Simulation summary

AgSc4Zr (P4/mmm, tetragonal) was studied in r2SCAN, where its atomic volume equals 23 A^3/atom.